amorphous Ga0.8Ti0.2O1.6 on top of 4H-SiC was studied in r2SCAN with hybrid band edges (remark: a learned potential made the glass), where its VBO (hole barrier) equals 2.274 eV.

a crystalline TaZrN2 electrode on amorphous HfO2, interfacial oxygen 2 nm⁻² was studied in r2SCAN with HSE06 band edges (remark: a learned potential made the glass; doubtful), where its Schottky barrier to the valence band equals 2.799 eV.

amorphous Hf0.6Ge0.4O2 on top of 4H-SiC was studied in r2SCAN with hybrid band edges (remark: a learned potential made the glass), where its VBO (hole barrier) equals 2.455 eV.

Within r2SCAN with HSE06 band edges, a crystalline Sc3Zr electrode on amorphous Al2O3 (remark: a learned potential made the glass; doubtful) is found to have a Schottky barrier to the valence band of 5.032 eV.

Within r2SCAN+rVV10 with HSE06 band edges, R-3m MoB2(01-12) on R-3m Bi2Se3(0001) (remark: this method failed a lab check: a barrier's change between two metals on one substrate) is found to have a Schottky barrier to the valence band of 0.90 eV.

a crystalline Hf3WC4 electrode on amorphous HfO2 was studied in r2SCAN with HSE06 band edges (remark: a learned potential made the glass; doubtful), where its Schottky barrier to the valence band equals 3.775 eV.

Within r2SCAN with HSE06 band edges, a Re3Ni electrode on amorphous HfO2 (remark: a learned potential made the glass; doubtful) is found to have a Schottky barrier to the valence band of 3.682 eV.

Within r2SCAN with HSE06 band edges, a CrHf electrode on amorphous HfSiO4 (remark: a learned potential made the glass; doubtful) is found to have a Schottky barrier to the valence band of 4.853 eV.

an Au3Ta electrode on amorphous SiO2 was studied in r2SCAN with HSE06 band edges (remark: a learned potential made the glass; doubtful), where its Schottky barrier to the valence band equals 4.65 eV.

crystalline W3MoC4 on amorphous ZrO2 was studied in r2SCAN with HSE06 band edges (remark: a learned potential made the glass; doubtful), where its Schottky barrier to the valence band equals 3.816 eV.

a crystalline MoSc electrode on amorphous ZrO2 was studied in r2SCAN with HSE06 band edges (remark: a learned potential made the glass; doubtful), where its Schottky barrier to the valence band equals 4.27 eV.

a largely disordered Tl3Ta electrode on amorphous HfO2, interfacial oxygen 7 nm⁻² was studied in r2SCAN with HSE06 band edges (remark: a learned potential made the glass; doubtful), where its Schottky barrier to the valence band equals 3.305 eV.

crystalline ScTiN2 on amorphous HfO2 with 2 O/nm² between them was studied in r2SCAN with HSE06 band edges (remark: a learned potential made the glass; doubtful), where its Schottky barrier to the valence band equals 3.799 eV.

P63/mmc C(0001) on R-3m Bi2Se3(0001) was studied in r2SCAN+rVV10 with HSE06 band edges (remark: this method failed a lab check: a barrier's change between two metals on one substrate), where its Schottky barrier to the valence band equals 0.928 eV.

Within r2SCAN with HSE06 band edges, Ga2AsSb(001) contacted by Li (remark: this method failed a lab check: a barrier's change between two contacts on one III–V crystal; this method failed a lab check: a barrier's change between two nitrides or other such compounds on Si or Ge) is found to have a Schottky barrier to the valence band of 0.83 eV.

Within r2SCAN with HSE06 band edges, a crystalline Nb3YN4 electrode on amorphous HfSiO4, interfacial oxygen 2 nm⁻² (remark: a learned potential made the glass; doubtful) is found to have a Schottky barrier to the valence band of 4.236 eV.

Within r2SCAN with hybrid band edges, amorphous Sc0.7Zr0.3O1.2N0.3 on top of GaN (remark: a learned potential made the glass) is found to have a VBO (hole barrier) of 0.063 eV.

a crystalline Ni3Al electrode on amorphous HfO2, interfacial oxygen 7 nm⁻² was studied in r2SCAN with HSE06 band edges (remark: a learned potential made the glass; doubtful), where its Schottky barrier to the valence band equals 2.95 eV.

Within r2SCAN with HSE06 band edges, a largely disordered Tl3Pt electrode on amorphous ZrO2, interfacial oxygen 7 nm⁻² (remark: a learned potential made the glass; doubtful) is found to have a Schottky barrier to the valence band of 2.477 eV.

Within r2SCAN with HSE06 band edges, a Ru3Al electrode on amorphous Al2O3 (remark: a learned potential made the glass; doubtful) is found to have a Schottky barrier to the valence band of 3.969 eV.

a Tc3Mn electrode on amorphous HfO2 was studied in r2SCAN with HSE06 band edges (remark: a learned potential made the glass; doubtful), where its Schottky barrier to the valence band equals 3.787 eV.

crystalline WAlN2 on amorphous HfSiO4 with 4.5 O/nm² between them was studied in r2SCAN with HSE06 band edges (remark: a learned potential made the glass; doubtful), where its Schottky barrier to the valence band equals 4.044 eV.

the ZrTe2/monolayer BiOCl junction was studied in r2SCAN+rVV10 with HSE06 band edges (remark: this method failed a lab check: a barrier's change between two contacts, against spectra), where its Schottky barrier to the valence band equals 3.17 eV.

Within r2SCAN with HSE06 band edges, a VSi3 electrode on amorphous HfO2 (remark: a learned potential made the glass; doubtful) is found to have a Schottky barrier to the valence band of 3.86 eV.